First-principles data

We ran r2SCAN on La5Au (P4/mmm) and found that its L* value is 83, its CIELAB red-green coordinate a* is 1, its CIELAB b* is -3 and its C* is 3.
When AuGaZrO4 (C2/m) is calculated with r2SCAN, the net magnetic moment μ is 0.00 μB per atom.
When K3TiSe3 (C2/m) is calculated with r²SCAN+rVV10, the crystal density is 3.04 g/cm³, the E_compound − E_competing phases is 6 meV per atom and the E_coh is 3.67 eV/atom.
We ran r2SCAN on SrAu2Si2 (I4/mmm) (in the LaAu2Si2 lattice) and found that its D(E) averaged from about 0.2 eV below to about 0.2 eV above E_F is 0.273 states/eV per atom.